Computed values

At the SG4 level, WNiCu in #65 shows a volume of the unit cell of 150.6 Å³, a number of atoms in the cell of 12 and a volume per atom of 12.55 Å³.